DFT results

| formula | space group | functional | result |
|---|---|---|---|
| C15 ZrFe2 | - | vdW-DF2 | cell volume V 367.4 Å³; number of atoms in the cell 24 |
| Cs3NaNp2S6 | C2/m | r²SCAN+rVV10 | cell volume V 705.8 Å³; number of formula units Z 2 |
| Cs3RbCl4 | I4/mmm | PET-OMat-S (machine-learned potential) | cell volume V 577.1 Å³; number of atoms in the cell 16 |
| Ni2Mo3Cl14 | P1 | r²SCAN+U+rVV10 | cell volume V (Z = 3) 1315 Å³ |
| CuScSe2 | P3m1 | r2SCAN | cell volume V 83.89 Å³; number of atoms in the cell 4 |
| Nb2SnTe6 | C2/m | r²SCAN+rVV10 | cell volume V (18 atoms) 522.9 Å³ |
| Mg8Sn8Sb15Te | C2 | HSEsol | cell volume V 2170 Å³; number of formula units Z 2 |
| WMoSe2Te2 | P3m1 | PBE+D3(BJ) | cell volume V 130.5 Å³; number of atoms in the cell 6 |